Simulation summary

HgZn3SeTe2S in Pm, No. 6 was studied in GGA-PBEsol, where its speed of sound (shear waves, polycrystal) equals 1.930 km s⁻¹ and its ΘD (elastic) equals 218.6 K.
Sc3Pt2Au3 in P-62m was studied in r²SCAN, where its average QTAIM charge of Sc equals 1.71 e, its average QTAIM charge of Pt equals -1.44 e and its average QTAIM charge of Au equals -0.75 e.
O on N's site in Ga3AlN4 in Pm (site 1b at 0.87 0.5 0.16, in the growth that favours it most) was studied in r2SCAN with HSE06 band edges, where its defect formation energy with EF halfway between the VBM and CBM equals 0.35 eV.
Within r²SCAN, SnNbO4 in Cm, No. 8 is found to have a hole effective mass along the b axis of 1.7 m_e, a hole band mass in a direction inclined at 27° to [001] of 2.3 m_e and a hole eff. mass (27° from bc-plane normal) of 5.1 m_e.
A single magnesium impurity atom in NiSi2 in Fm-3m, No. 225 was studied in r²SCAN (remark: it replaces Si), where its dissolution energy at saturation equals -0.30 eV and its ΔV on adding the solute equals 2.4 Å³ per solute atom.
A H interstitial in amorphous Ta–O (28.6 at.% Ta and 71.4 at.% O) (site-averaged) was studied in r²SCAN (remark: the same calculation in HSE06 failed its lab check; a learned potential made the glass), where its (+/0) donor level above the valence band equals 3.77 eV, its (0/−) acceptor level above the valence band equals 2.87 eV and its (+/−) transition level above the valence band equals 3.32 eV.
Nb9AuIn in I4mm (spin-orbit: if heavy) was studied in Eliashberg theory (on r2SCAN's linear response, with PBEsol's spin-orbit correction), where its anisotropic Eliashberg Tc (r2SCAN, with any spin-orbit correction) equals 7.2 K, its electron-phonon coupling constant equals 1.32, its logarithmic average phonon frequency ω_log in r2SCAN, including any spin-orbit correction equals 6.1 meV, its γ (r2SCAN, with SOC correction if any) equals 55.05 mJ/(mol K²), its r2SCAN London penetration depth λL in the clean limit, including any SOC correction equals 78 nm and its intrinsic coherence length ξ0 equals 25 nm.
The (100) facet of LiIO3 in Pna21, No. 33 (outermost layer Li, subsurface O) was studied in r²SCAN, where its Δz of surface Li (positive away from the slab center) equals -0.40 angstrom.
Within HSE06+D3, a two-dimensional crystal of MgAl2Se4 in R-3m, No. 166 (1-layer) is found to have a mean NN distance of 2.388 angstrom, a thickness excluding van der Waals radii of 9.525 angstrom and a unit cell dimension a of 3.866 angstrom.
La5Ru2Pd in I4/mcm, No. 140 was studied in r²SCAN, where its ρλ along the worst axis equals 30.2 ×10⁻¹⁶ Ω m².
Within r²SCAN, Sr4Ta2O9 in P-3c1 is found to have a ⟨V_Bader⟩(Sr) of 17.2 Å3, a ⟨V_Bader⟩(Ta) of 9.5 Å3 and a ⟨V_Bader⟩(O) of 15.7 Å3.
Within r²SCAN, Ni3RhB2 in C2/m, No. 12 is found to have a small-sphere absorption in water over the 400–700 nm range of 15 μm²/μm³ and a small-sphere absorption in water over the 700–1350 nm range of 5.9 μm²/μm³.